{"formula": "In1 K1 O6 Ti2", "sg": "C2/c", "xc": "r2SCAN", "conventional cell volume [Å³]": 576.4, "number of atoms in the cell": 40, "volume per atom [Å³]": 14.41}
{"formula": "Na2 Np2 S6 V1", "sg": "C2/m", "xc": "r2SCAN", "conventional cell volume [Å³]": 517.9, "number of formula units Z": 2, "volume per atom [Å³]": 23.54}